Simulation summary

r2SCAN with HSE06 band edges predicts that an erbium vacancy in tetragonal Er₂Ge₂O₇ [P4₁2₁2] has a zero phonon line (electron capture at charge -2) of 2.88 eV, a relaxation energy (electron capture at charge -2) of 1.38 eV, a mean phonon energy (electron capture at charge -2) of 57 meV, a lower bound on the Huang Rhys factor (electron capture at charge -2) of 24.2, a classical barrier to nonradiative capture (electron capture at charge -2) of 0.40 eV and an emission peak if radiative (electron capture at charge -2) of 1.50 eV.

LAK predicts that rhombohedral MgCdO₂ [R3m] (remark: doubtful) has a hole mass (harmonic mean over directions) of 0.862 m_e.

HISS gives an ultrathin sheet of monoclinic Nb₃WSe₈ [Cm] (1 layer thick) a density of states within about 0.2 eV of the Fermi level of 0.332 states/eV per atom.

MACE-MPA-0 (machine-learned potential) gives tetragonal Y₂Sc₂O [P4/mmm] a formation energy of -1.18 eV per atom.

OFR2 predicts that a neutral hafnium vacancy (8-fold site) in rhombohedral Hf₃Rh₄In [R3̄m] (cell size N_atoms = 32) has a density of states within about 0.4 eV of the Fermi level of 0.681 states/eV per atom.

r2SCAN gives rhombohedral BaMg₂Ag₄Zn [R3̄m] a quadrupole coupling size (Mg) of 5.70 MHz, a highest NQR line (Mg) of 1.71 MHz, a field gradient Vzz (Zn) of 0.71 ×10²¹ V/m², a field gradient's asymmetry (Zn) of 0.00, a quadrupole coupling size (Zn) of 2.10 MHz and a highest NQR line (Zn) of 0.630 MHz.

r2SCAN shifted to the HSE06 gap predicts that rhombohedral Rh₂Sn₃S₃ [R3̄] has a calculated onset above band gap of 0.13 eV, an onset of direct absorption at 10 per μm of 2.09 eV, a direct absorption at 589 nm of 11 per μm and an efficiency of an ideal solar cell 0.5 μm thick by direct absorption of 27.4 %.

r2SCAN+rVV10 with HSE06 band edges gives TaMoN(001) [P4/nmm] deposited on SrTiO₃(100) [Pm3̄m] (remark: this method failed a lab check: a barrier's change between two metals on one substrate) an electron barrier of 0.0358 eV and a hole barrier of 3.30 eV.

HSE06 + spin-orbit coupling predicts that tetragonal NiRhAs [P4/nmm] has a undoped Seebeck coefficient with scattering by density of states (300 K) of -4 μV/K, a undoped Seebeck coefficient with scattering by density of states (600 K) of -6 μV/K and a undoped Seebeck coefficient with scattering by density of states (900 K) of -9 μV/K.

r2SCAN gives tetragonal Nb₃Sn [P4/mmm] a largest atomic moment of 0.73 μB, a magnetisation of 0.00 T, a size of the spin polarisation at Fermi level of 0.00 % and a lead of parallel spins over the best other order of -22.1 meV per magnetic atom.

WC predicts that the monoclinic CuGe₂P₃(010) surface [Cc] (17.0 Å thick) (remark: doubtful: it includes the strain energy of another functional's geometry) has a surface energy of 0.90 J/m².

r2SCAN with HSE06 band edges predicts that interstitial F in diamond cubic Si [Fd-3m] (in the growth that favours it most) has a formation energy with Fermi level at valence band top (charge +1) of 1.63 eV and a formation energy with Fermi level at valence band top (charge -1) of 3.38 eV.

r2SCAN+rVV10 shifted to the HSE06 gap predicts that K2NpBr4Cl2 [C2/m] has a refractive index at 589 nm (at 27° from a) of 1.78, a refractive index at 589 nm (nearly perpendicular to the ac plane) of 1.83 and a refractive index at 589 nm (at 11° from c) of 1.83.

r2SCAN gives tetragonal LaScAu₄ [P4/mmm] a quadrupole coupling size (Sc) of 4.42 MHz and a highest NQR line (Sc) of 0.948 MHz.

r2SCAN+rVV10 predicts that beta-InSe has a lattice thermal conductivity in its best direction at 300 K by the Boltzmann equation in r2SCAN of 12.11 W/(m K).

HSE06 gives silicon on the aluminum site (site 3 of 3) in monoclinic Sc₆InAl₅ [C2/m] (1/10 substitution) (remark: doubtful: it includes the strain energy of another functional's geometry) a substitution energy of 0.20 eV.

r2SCAN predicts that hexagonal Li₈GeO₆ [P6₃cm] has an energy above hull of 4 meV/atom, a cohesive energy of 4.31 eV/atom and a density of 2.69 g/cm³.

r2SCAN gives tetragonal Ti₂MnCu [P4/mmm] a resistivity times mean free path along worst axis of 9.89 ×10⁻¹⁶ Ω m².

r2SCAN predicts that Sc3GaS [Pnma] (remark: the magnetic order is undecided) has a largest atomic moment of 0.15 μB, a magnetisation of 0.00 T, a size of the spin polarisation at Fermi level of 0.00 % and a lead of parallel spins over the best other order of -1 meV per magnetic atom.

an estimate of Ce³⁺'s light (r2SCAN+U ΔSCF and a learned potential's force constants) predicts that orthorhombic SrAl₂S₄ [Cccm] has an estimated Stokes shift of Ce³⁺ of 0.07 eV and an estimated width of each of Ce³⁺'s two emission bands at 300 K of 102 meV.

r2SCAN+rVV10 predicts that YCrNbO7 [P21/c] has a density of 4.20 g/cm³, an energy above competing phases of 90 meV/atom and a cohesive energy of 6.20 eV/atom.

r2SCAN predicts that orthorhombic Sr₃Zr₂O₅S₂ [Cmc2₁] has a density of 4.77 g/cm³, an energy above competing phases of 53 meV/atom and a cohesive energy of 6.28 eV/atom.

PBEsol+DMFT predicts that Pd2Ni [C2/m] has a largest lasting moment of a d shell in the paramagnet of 0.677 μB and a largest instantaneous moment of a d shell of 1.063 μB.

r2SCAN+rVV10 predicts that orthorhombic Co₂NS₄ [Pca2₁] has an exfoliation energy of 14.7 meV/Å² and an exfoliation energy without the dispersion term of 0.70 meV/Å².